Compound, Space group, System, Functional, Remark, Result
Al₅ZnTi₄, No. 83, -, r²SCAN, -, "Drude plasma energy ħΩ_p 2.88 eV; v_F,rms 3.17 ×10⁵ m/s; ρ_0 × λ 20.0 ×10⁻¹⁶ Ω m²; ω_p,min 2.81 eV; Drude plasma energy (maximum over directions) 3.02 eV; ρ × λ (best axis) 15.6 ×10⁻¹⁶ Ω m²"
PbAg₂SiF₈, No. 10, -, r²SCAN, -, energy above hull (E_hull) 55 meV/atom; atomisation energy per atom 4.12 eV per atom; ρ 5.85 g/cm^3; spin-orbit-corrected formation energy per atom -2.400 eV per atom
ZrGd₂O₅, No. 63, -, HSE06, -, maximum magnetic moment on an individual atom 6.84 μ_B; saturation magnetization 0.00 T; E(lowest non-FM order) − E(FM) -2 meV per magnetic atom
MnTiTe4, P2/m, -, r2SCAN+rVV10, -, local magnetic moment on Mn 3.66 μ_B; local magnetic moment on Ti 0.14 μ_B
AlCuPt₂, No. 123, -, r²SCAN, -, V_zz(Cu) -2.75 ×10²¹ V/m²; EFG asymmetry parameter η at the Cu site 0.00; magnitude of e²qQ/h at the Cu site 14.6 MHz; highest zero-field quadrupole resonance frequency of the Cu nuclei 7.31 MHz; V_zz(Al) -0.37 ×10²¹ V/m²; EFG asymmetry parameter η at the Al site 0.00
SnP₂O₆F₂, No. 147, at 300 K, r2SCAN+rVV10, -, "median phonon group velocity (heat-carrying modes, minimum-κ direction) 1.3 km/s; median τ of heat-carrying phonons along the direction of lowest κ 19 ps"
ScNiS₂, No. 156, -, r²SCAN, -, "Drude plasma energy ħΩ_p 3.08 eV; v_F,rms 3.40 ×10⁵ m/s; ρ_0 × λ 18.3 ×10⁻¹⁶ Ω m²; ω_p,min 2.30 eV; Drude plasma energy (maximum over directions) 3.41 eV; ρ × λ (best axis) 15.2 ×10⁻¹⁶ Ω m²"
Pb₂Y, No. 63, -1.5% biaxial strain in the (100) plane, r²SCAN, -, lowest zone-center optical phonon frequency (negative if imaginary) 35.71 1/cm
Zn₃(AsO₄)₂ (zinc arsenate), No. 14, "Co_Zn center, site 2a at 0 0 0", r2SCAN with HSE06 band edges, further charges may be stable, (0/1+) CTL above the VBM 1.66 eV; donor ionization energy (0/1+) 2.72 eV
GaBi₂O₅, No. 15, "(100) slab, O-terminated, with Bi beneath", r²SCAN, -, outward shift δz of outer O atoms with respect to mid-slab -0.14 Å
AgYBaSe₂S, No. 63, at 600 K, r2SCAN+rVV10, -, lattice thermal conductivity κ_L 1.2 W/(m·K); κ_L (isotopically pure) 1.2 W/(m·K); lattice thermal conductivity of a polycrystal with 100 nm grains 1.0 W/(m·K); lattice contribution to the thermal diffusivity 0.77 mm²/s; C_V/V 1.60 MJ/(m³ K); heat-capacity-weighted mean anharmonic linewidth relative to frequency (%) 4.5
ScCr2B2, I4/mmm, -, r²SCAN, -, average QTAIM atomic volume of Sc 9.2 Å3; average QTAIM atomic volume of Cr 10.7 Å3; average QTAIM atomic volume of B 11.3 Å3
PbSnTe2, R-3m, "(10-11) surface, ending in half a plane of Sn over Te, from the bulk band edges", HSE06, -, surface electron affinity (EA) 3.79 eV
CoNi2Ga3, P4/mmm, -, r²SCAN, -, 11 component of the elastic stiffness tensor in Voigt notation 214 GPa; 12 component of the elastic stiffness tensor in Voigt notation 166 GPa; 13 component of the elastic stiffness tensor in Voigt notation 145 GPa; 33 component of the elastic stiffness tensor in Voigt notation 247 GPa; 44 component of the elastic stiffness tensor in Voigt notation 101 GPa; 66 component of the elastic stiffness tensor in Voigt notation 106 GPa
Sn₈Ni₃Mg₄, No. 115, -, r²SCAN, -, unscreened intraband plasma energy 4.89 eV; smallest eigenvalue of the unscreened plasma frequency tensor 3.60 eV; first (lowest) plasmon energy 13.78 eV; −ε_1/ε_2 at 633 nm 0.56; solar absorptance α_s (opaque) 28 %; fraction of daylight transmitted by a 10-nm-thick film 18 %
Rb₄CsH₅, No. 71, -, r2SCAN+rVV10, -, calculated VBM–CBM gap 2.93 eV
In₃Ni₂, No. 164, -, r²SCAN, -, ρ (I ∥ a) at 300 K 6.4 μΩ cm; resistivity ρ_c at T = 300 K 9.5 μΩ cm
Ga₂Na₂Te₃S, No. 5, -, r2SCAN + spin-orbit coupling, -, spin-orbit-induced spin splitting in the valence band 13 meV; k-linear spin-splitting coefficient of the valence band 0.30 eV Å; CB spin splitting 7 meV; linear spin-splitting coefficient of the conduction band 0.27 eV Å
MoAlO₄, No. 65, at 300 K, r2SCAN+U, -, a-axis lattice thermal conductivity of a single 100 nm grain 14 W/(m·K); phonon thermal conductivity in the b direction inside one 100 nm grain 11 W/(m·K); lattice thermal conductivity along the c axis within a single 100 nm grain 17 W/(m·K)
ZnCaGe, No. 187, -, r²SCAN, -, electrical resistivity at 300 K 120.0 μΩ cm
CdSe (cadmium selenide), No. 160, -, r²SCAN, without LO-TO splitting, highest Γ-point phonon frequency 199 1/cm
In₃Cd₂Li₃, No. 160, -, r2SCAN+rVV10, -, V/N 20.2 Å^3/atom
BiHP₄O₁₂, No. 2, -, r2SCAN shifted to the HSE06 gap + spin-orbit coupling, -, direct absorption onset at α = 1 μm⁻¹ 5.61 eV; calculated blueshift of the absorption onset from the bandgap 0.03 eV; direct absorption onset at α = 10 μm⁻¹ 5.61 eV; direct absorption coefficient at 589 nm 0.00 per μm; maximum theoretical PV efficiency for a 0.5-micrometer-thick absorber (direct absorption only) 0.0 %
BaNb₂O₁₁P₂, No. 167, -, r²SCAN, -, average electron effective mass 3.10 m0
NiCdCl₄, No. 12, -, r2SCAN+U+rVV10, -, energy above hull (E_hull) 23 meV/atom; ρ 3.90 g/cm^3
NASICON-type rubidium zirconium phosphate, -, -, r²SCAN, -, splitting of the top two valence bands 0.00 eV
SrBaFr₂F₆, No. 225, -, PET-MAD-S 1.6 (machine-learned potential), -, V/N 24.2 Å^3/atom
Nb₄SnBa₆O₁₈, No. 166, "F_O center, site 18h at 0.16 0.84 0.53", r2SCAN with HSE06 band edges, further charges may be stable, (0/1+) CTL above the VBM 3.94 eV
β-lithium metatitanate, No. 15, -, r²SCAN, -, average phonon frequency of the Li atoms 346 1/cm; average phonon frequency of the Ti atoms 303 1/cm; average phonon frequency of the O atoms 442 1/cm
AuCu₆Pt, No. 123, -, r²SCAN, -, ρλ figure of merit along the worst transport axis 12.1 ×10⁻¹⁶ Ω m²
MnMoTa₄, No. 123, -, r²SCAN, -, rigidity modulus 91.8 GPa; modulus of elasticity 243 GPa; Poisson coefficient 0.32; ρ 14.9 g/cm^3; bulk modulus (K) 229 GPa; universal anisotropy index A^U 0.34
SnGeO₄, No. 65, -, HSEsol, -, lowest zone-center optical phonon frequency (negative if imaginary) 137.1 1/cm